Simulation summary

ordered Zr₀.₂₅Ti₀.₇₅O₂ (Pm, no. 6)
functional: DD-RSH-CAM
theoretical Eg^dir: 5.301 eV

Sr₂AgN (R3m, no. 160)
functional: hybrid DFT (HSE06)
theoretical direct band gap: 0.98 eV
theoretical band gap in the presence of spin-orbit coupling: 0.22 eV

PdNb₂S₄Se₂ (C2/m, no. 12), freestanding sheet, 1-layer slab
functional: r2SCAN+D3(BJ)
average DOS within approximately ±0.2 eV of the Fermi level: 0.168 states/eV per atom

TlCu₂MnS₄ (I4̄2m, no. 121)
functional: DFT (r2SCAN)
electron occupation of the 6s subshell per thallium atom: 1.2
thallium 6s band centre (filled states only, Fermi level at zero): -7.02 eV
electron occupation of the 6p subshell per thallium atom: 1.5
electron occupation of the 3d subshell per copper atom: 9.6
copper 3d band centre (filled states only, Fermi level at zero): -2.16 eV
electron occupation of the 3d subshell per manganese atom: 5.3

LiMnBr3 (P21/m)
functional: r2SCAN+U+rVV10
enthalpy of formation: -1.41 eV per atom

Sn₃S (P6₃22, no. 182)
functional: DFT (PBEsol)
remark: doubtful
average DOS within approximately ±0.2 eV of the Fermi level: 0.516 states/eV per atom

TlCu₃Se₂ (C2/m, no. 12)
functional: hybrid DFT (HSE06)
theoretical direct band gap: 0.92 eV
theoretical band gap in the presence of spin-orbit coupling: 0.62 eV
theoretical direct gap Eg,dir with spin-orbit coupling included: 0.85 eV

chalcopyrite AgGaS2 (I-42d)
functional: r2SCAN+rVV10 with independent particles and HSE06's gap
variation of the optical absorption onset with polarisation: 0.28 eV
electronic contribution to the relative permittivity at the independent-particle level: 5.95
maximum theoretical power conversion efficiency (PCE) of a solar absorber layer 500 nm thick: 13.5 %
linear absorption coefficient at a wavelength of 589 nm: 0.00 per μm
measured: electronic permittivity 5.7 (chalcopyrite)

AgSb(SO₄)₂ (R3̄, no. 148), p-type conduction
functional: r2SCAN+SOC
peak relaxation-time-normalized power factor at 300 K: 26 ×10¹⁰ W/(m K² s)
peak relaxation-time-normalized power factor at 600 K: 25 ×10¹⁰ W/(m K² s)
peak relaxation-time-normalized power factor at 900 K: 21 ×10¹⁰ W/(m K² s)

TlHoS₂ (R3̄m, no. 166), absolute temperature 300 K
functional: r2SCAN+rVV10
phononic part of the thermal conductivity: 2.0 W/mK
κL (isotopically pure): 2.0 W/mK
lattice thermal conductivity κL for 100 nm grains: 1.6 W/mK
thermal diffusivity due to phonons: 1.3 mm²/s
CV/V: 1.55 MJ/(m³ K)
anharmonic phonon line width in % of frequency (heat-capacity-weighted average): 3.7

MoVSe4 (Pmma), neutral Se vacancy (next to 1 Mo and 2 V), 24-atom cell
functional: TM
remark: doubtful
total magnetic moment per cell: 1.464 μB

Ba₄PdZn₃ (Pmm2, no. 25)
functional: DFT (r2SCAN)
enthalpy of formation: -0.29 eV per atom

pyrochlore thulium dititanate, thulium-site vacancy, at the defect's most favorable μ limit
functional: r2SCAN with HSE06 band edges
remark: further charges may be stable
E_form at the VBM (q = +3): 1.62 eV
E_form at the VBM (q = +2): 2.50 eV
E_form at the VBM (q = +1): 3.52 eV
E_form at the VBM (q = 0): 4.48 eV
E_form at the VBM (q = -1): 5.63 eV
E_form at the VBM (q = -3): 7.30 eV

ordered Cd₀.₅Zn₀.₅Sn₀.₅Ge₀.₅S₂ (Pm, no. 6)
functional: DFT (r2SCAN)
min. optical phonon freq. at Γ (imag. as negative): 51.14 cm^-1

CaP₂O₆ (calcium metaphosphate) (Cc, no. 9)
functional: DFT (r2SCAN)
electron effective mass at 22° from [101]: 0.48 m0
electron mass transverse to that direction: 0.56 m0

P63/mmc Mg(0001) on R-3c LaAlO3(0001)
functional: r2SCAN+rVV10
shortest film–substrate distance: 1.99 angstrom
interface dipole: 1.61 eV

VPt₂S₂Se₄ (P3m1, no. 156), ferromagnetic
functional: r2SCAN+D3(BJ)
magnetic moment per atom: 0.13 μB/atom

Au₃F₈ (P2₁/c, no. 14)
functional: r2SCAN+rVV10
saturation magnetisation μ_0M_s: 0.076 T

InS (indium(II) sulfide) (Pnnm, no. 58), sulfur diffusion via vacancies, ion charge: -2, path: the easiest
functional: r2SCAN on a learned potential's paths
Em: 0.62 eV

K2ZnGeCl6 (R3), +3% biaxial strain in the (10-10) plane, other dimensions held
functional: hybrid DFT (HSE06)
theoretical VBM–CBM gap: 4.86 eV

Cs2(H3PO4)(SeO4) (P21/c)
functional: DFT (r2SCAN)
elastic stiffness constant C44: 6.6 GPa
elastic stiffness constant C55: 15.0 GPa
elastic stiffness constant C66: 4.7 GPa
elastic stiffness constant C15: 0.3 GPa
elastic stiffness constant C25: 3.9 GPa
elastic stiffness constant C35: -4.9 GPa

PdTeSe (P2₁/c, no. 14), uniaxial strain ∥ [010]: +1.6%
functional: rVV10
atomic volume: 23.9 A^3/atom

La5SbP4 (C2/m)
functional: r2SCAN+rVV10
shortest La–P bond length: 2.99 angstrom
shortest La–Sb bond length: 3.17 angstrom

Cs₂NpAt₆ (Fm3̄m, no. 225)
functional: r2SCAN+rVV10
atomic volume: 49.0 A^3/atom